InB4N3As2 (R3m, No. 160) was studied in DFT (r2SCAN), where its cell volume V (hexagonal axes) equals 329.6 Å³ and its number of atoms in the cell equals 30. Ga5Al3N8 (P3m1, No. 156) was studied in DFT-PBE, where its cell volume V equals 181.4 Å³ and its number of formula units Z equals 1. Within vdW-DF3-opt2, Ni2AuIn (P4/mmm, No. 123) is found to have a cell volume V (Z = 1) of 57.72 Å³. GaAl4As2Sb3 (I-4m2, No. 119) was studied in DFT-PBEsol, where its cell volume V (20 atoms) equals 530.2 Å³. Within r2SCAN+D4, Bi2O3 (Pnma, No. 62) is found to have a cell volume V of 354.6 Å³, a number of atoms in the cell of 20 and a volume per atom of 17.73 Å³. Within DFT (r2SCAN), Ta2NbC3 (I4/mmm, No. 139) is found to have a cell volume V (12 atoms) of 134.2 Å³. Within DFT-PBEsol, MgCd3Hg2Se6 (P3m1) is found to have a cell volume V (Z = 1) of 336.8 Å³. Within DFT-PBEsol, HfZrIr2Sn2 (Pmn21) is found to have a cell volume V of 228.3 Å³, a number of formula units Z of 2 and a volume per atom of 19.03 Å³. BN (Fmm2, No. 42) was studied in r2SCAN+rVV10, where its cell volume V equals 71.28 Å³ and its number of formula units Z equals 4. Zr3Mn3Co3SiGe2 (Imm2, No. 44) was studied in MACE-MPA-0 (machine-learned potential), where its cell volume V equals 337.6 Å³ and its number of formula units Z equals 2. NaLaTi2O6 (Amm2, No. 38) was studied in DFT-PBE (remark: doubtful: the cell isn't fully relaxed), where its cell volume V equals 240.6 Å³ and its number of atoms in the cell equals 20. Ru2GaP (P21, No. 4) was studied in DFT-PBEsol, where its cell volume V (8 atoms) equals 107.6 Å³ and its volume per atom equals 13.46 Å³. B2 CoAl was studied in optB86b-vdW, where its cell volume V equals 22.82 Å³ and its number of atoms in the cell equals 2. BaLuO2I (Cmcm, No. 63) was studied in SevenNet-0 (machine-learned potential), where its cell volume V equals 511.8 Å³ and its number of atoms in the cell equals 20. Within DFT (r2SCAN), DyFeB4 (P4/mmm) is found to have a cell volume V (6 atoms) of 60.48 Å³ and a volume per atom of 10.08 Å³. WB4 (P63/mmc, No. 194) was studied in DFT-PBEsol, where its cell volume V (Z = 2) equals 81.73 Å³. Cs3Au2Br (P4/mmm, No. 123) was studied in DFT-PBEsol, where its cell volume V equals 222.6 Å³ and its number of formula units Z equals 1. Within PET-OMAD-S (machine-learned potential), CaAg2Se2 (P-3m1, No. 164) is found to have a cell volume V (5 atoms) of 110.9 Å³. MgZnTe2 (P-4m2, No. 115) was studied in PET-OMat-S (machine-learned potential), where its cell volume V (4 atoms) equals 128.2 Å³ and its volume per atom equals 32.04 Å³. Within DFT (r2SCAN), SnO2 (P3221, No. 154) is found to have a cell volume V (9 atoms) of 150.6 Å³ and a volume per atom of 16.73 Å³. Within SevenNet-l3i5+D3(BJ) (machine-learned potential), AgGa4AlS8 (P-42m) is found to have a cell volume V of 294.3 Å³ and a number of formula units Z of 1. Within r2SCAN+rVV10, Cu2ZnSnS4 (I-4) is found to have a cell volume V of 313.1 Å³ and a number of formula units Z of 2. Na2MgO2 (Ibam) was studied in DFT (r2SCAN), where its cell volume V (20 atoms) equals 265.6 Å³. Within DFT (r2SCAN), Ru3O3F8 (P4/mcc, No. 124) is found to have a cell volume V of 422.0 Å³ and a number of atoms in the cell of 28.